Computed values

S (C222₁, no. 20); r²SCAN+D3(BJ); cell volume: 198.1 Å³; number of atoms in the cell: 8; volume per atom: 24.76 Å³
chalcopyrite CdGeP2 (I-42d); rVV10; unit cell volume: 374.9 Å³; number of atoms in the cell: 16; volume per atom: 23.43 Å³
WGdB₃ (P2₁/m, no. 11); DFT (PBE); volume of the unit cell (Z = 2): 116.6 Å³
ZrHfSi₂O₈ (I-4, no. 82); r2SCAN meta-GGA; volume of the unit cell: 234.8 Å³; number of formula units Z: 2; volume per atom: 9.783 Å³
Bi₄Se₃ (R-3m, no. 166); HSE06+D3; cell volume V (hexagonal axes): 602.7 Å³; number of atoms in the cell: 21; volume per atom: 28.70 Å³
MnNi2Co (P3m1); PET-OMat-S (machine-learned potential); volume of the conventional unit cell: 43.13 Å³; number of formula units Z: 1
TeSe (P3₂21, no. 154); DFT-LDA; unit cell volume: 160.8 Å³; number of atoms in the cell: 6
AgCs₂F₄ (Cmce, no. 64); HSE06 hybrid DFT; unit cell volume: 621.0 Å³; number of atoms in the cell: 28; volume per atom: 22.18 Å³
cubic SnBaO₃ (Pm-3m, no. 221); PET-OMAD-S (machine-learned potential); unit cell volume (Z = 1): 70.23 Å³
SnCuAg (I4/mmm, no. 139); DFT (PBEsol); unit cell volume (12 atoms): 214.1 Å³
Nb₂Ta₂As₇P (P1, no. 1); HISS; unit-cell volume: 208.4 Å³; number of formula units Z: 1
AlCuAgPt (Pmmm, no. 47); DFT (PBEsol); cell volume: 56.73 Å³; number of formula units Z: 1